Computed values

At the r2SCAN+rVV10 level, Ga(100) on PbSe(111) (remark: this method failed a lab check: work of separation) shows an ideal work of separation (W_sep) of 0.56 J/m2.
According to r2SCAN meta-GGA, BaSrIrO4 (I4mm) has a 450 nm reflectance of 15 %, a 550 nm reflectance of 17 %, a 633 nm reflectance of 14 % and a 650 nm reflectance of 13 %.
At the r2SCAN meta-GGA level, tetragonal Ca₄YPd₅ (P4/mmm, #123) shows a N(E_F) of 0.35 per eV per atom.
According to HSE06+D3, chalcopyrite BeGeAs₂ has a total magnetic moment per atom of 0.00 μ_B/atom.
At the r2SCAN meta-GGA level, In₂O₃-ZnO glass (molar ratio 57.5:42.5) (remark: a learned potential made the glass) shows a static dielectric constant of 14.773.
At the Boltzmann equation in PET-MAD, on a structure that the potential relaxed and DFT didn't, with Pt's mass set to 58.7 level, CaPtO3 (Cmcm) (temperature: 300, mass of: Pt, mass: 58.7) shows a mean phonon thermal conductivity at 300 K from ML-potential Boltzmann transport with mass substitution on one element of 27.17 W m-1 K-1, an average κ_L at 300 K without isotope scattering (MLIP, BTE, one element's mass altered) of 27.67 W m-1 K-1, a mean frequency-normalised phonon broadening at 300 K from Boltzmann transport using an ML force field with one element's atomic mass artificially changed of 0.70 %, a relative coherence contribution to the lattice thermal conductivity at 300 K (BTE, machine-learned potential, mass of one element modified) of 1.01 %, a proportion of heat-carrying phonon scattering due to 4-phonon interactions at 300 K (Peierls-Boltzmann equation, machine-learning force field, one element assigned a different mass) of 6.0 % and a κ-weighted median phonon MFP at 300 K with mass substitution on one element (Boltzmann transport, ML force field) of 30.8 nm.
According to r2SCAN meta-GGA, Zr interstitial migration in carbon (diamond-cubic, neutral) (remark: r2SCAN's barrier changed by +0.37 eV from the smaller supercell to the larger, so it may not be converged in the cell's size) has a 3D migration barrier of 3.29 eV.
At the r2SCAN+rVV10 level, C8H10O4 (P21/c) shows a m_e* at 2° from a of 1.4 m₀, an electron effective mass along [010] of 2.7 m₀ and an electron effective mass in a direction tilted 2 degrees from the perpendicular to the ab plane of 43 m₀.